Q: What does r2SCAN give for Li4OsH6 (R-3c)?
A: The electron effective mass in the ab plane is 0.78 m_e and the electron effective mass along [001] is 0.79 m_e.

Task: estimate the r2SCAN+rVV10 result for the (0 1 0) surface plane of HfTiSi2O8 (Immm) (film 9.4 angstroms in thickness).
Answer: surface EA 6.46 eV

Task: estimate the r2SCAN result for MgRh4CuGa2 (P4/mmm).
Answer: spectral width of the hyperbolic regime 0.00 eV and average imaginary part of the interband relative permittivity (800–2500 nm) 28

Q: What does r2SCAN give for beta-PbAlO(BO3)?
A: The avg. Bader charge (Pb) is 1.38 e, the avg. Bader charge (Al) is 2.59 e, the avg. Bader charge (B) is 2.41 e and the avg. Bader charge (O) is -1.60 e.